orthorhombic Al3Co3GaIr [No. 47] was studied in PBEsol, where its magnetic moment equals 0.14 μB/formula unit.
Within r2SCANh, orthorhombic BaCa7O40Ti16 [No. 42] is found to have a magnetic moment of 0.00 μB/formula unit.
tetragonal Be2CuGaS4 [No. 82] was studied in r2SCAN, where its magnetic moment equals 0.00 μB/formula unit.
Within r2SCAN+rVV10, tetragonal Bi3Cl2O4Tl [No. 123] is found to have a magnetic moment of 0.00 μB/formula unit.
Within r2SCAN+D4, La5Au2Bi3Sb2 [P-3m1] is found to have a magnetic moment of 0.00 μB/formula unit.
Within r2SCAN, Sr2MnPt3Si4 [P-4m2] is found to have a magnetic moment of 3.49 μB/formula unit.
hexagonal Mn2Si [No. 194] was studied in r2SCAN, where its magnetic moment equals 6.04 μB/formula unit.
rhombohedral Ca3GeS2Se2 [No. 166] was studied in r2SCAN+rVV10, where its magnetic moment equals 0.00 μB/formula unit.
Within MS-B86bl, Ni4N [Pm-3m] (remark: doubtful: the cells may be in different spin or electronic states, so their differences needn't come from the stated change) is found to have a magnetic moment of 1.70 μB/formula unit.
hexagonal NpTiU [No. 187] was studied in r2SCAN, where its magnetic moment equals 0.00 μB/formula unit.
monoclinic Br4LiPu [No. 10] was studied in r2SCAN+rVV10, where its magnetic moment equals 0.00 μB/formula unit.
Ni7Ge [Pmm2] was studied in PBEsol (remark: another spin order may be lower), where its magnetic moment equals 2.20 μB/formula unit.
tetragonal CaGa2Rh2 [No. 139] was studied in r2SCAN, where its magnetic moment equals 0.00 μB/formula unit.
Within r2SCAN, cubic PtSiTi [No. 216] is found to have a magnetic moment of 0.26 μB/formula unit.
orthorhombic IrSe2Y4 [No. 63] was studied in r2SCAN+rVV10, where its magnetic moment equals 0.30 μB/formula unit.
trigonal Al2O7Pb4 [No. 164] was studied in r2SCAN, where its magnetic moment equals 0.00 μB/formula unit.
Within r2SCAN+rVV10, Sb2S3 [R-3m] is found to have a magnetic moment of 0.00 μB/formula unit.
Within r2SCAN, Nb2VN5 [C2/m] is found to have a magnetic moment of 0.00 μB/formula unit.
triclinic Cu5FO4 [No. 1] was studied in r2SCAN, where its magnetic moment equals 0.00 μB/formula unit.
LiCo2O3 [C2/c] was studied in PBE (remark: another spin order may be lower), where its magnetic moment equals 2.97 μB/formula unit.
Within OFR2, B2 HfRu [Pm-3m] is found to have a magnetic moment of 0.00 μB/formula unit.
trigonal CuF6LiV [No. 149] was studied in HSE06 (remark: doubtful; another spin order may be lower), where its magnetic moment equals 1.00 μB/formula unit.
Within AM05, rhombohedral As2LiO6Os [No. 146] (remark: doubtful: the smearing may have much effect on the result; another spin order may be lower) is found to have a magnetic moment of 2.89 μB/formula unit.
tetragonal Ag2BeSe4Sn [No. 121] was studied in r2SCAN, where its magnetic moment equals 0.00 μB/formula unit.
GdYBi [I4/mmm] was studied in r2SCAN (remark: another spin order may be lower), where its magnetic moment equals 8.59 μB/formula unit.
Within HSE06, tetragonal CrO4Sn [No. 119] is found to have a magnetic moment of 2.00 μB/formula unit.
orthorhombic AlGa2Mn2Si [No. 25] was studied in r2SCAN (remark: the magnetic order is undecided), where its magnetic moment equals 0.00 μB/formula unit.
hexagonal Co6Ge2Si [No. 189] was studied in HSE06 (remark: doubtful: the cell isn't fully relaxed; another spin order may be lower), where its magnetic moment equals 9.43 μB/formula unit.
NaSbTeSe [R3m] was studied in HSE06+D3, where its magnetic moment equals 0.00 μB/formula unit.
La3Bi5O8Te4 [P4mm] was studied in r2SCAN+D4, where its magnetic moment equals 0.00 μB/formula unit.
Within rSCAN, hexagonal MoReSe4 [No. 187] (remark: another spin order may be lower) is found to have a magnetic moment of 1.00 μB/formula unit.
trigonal S4VZr [No. 164] was studied in MS-B86bl (remark: another spin order may be lower), where its magnetic moment equals 1.01 μB/formula unit.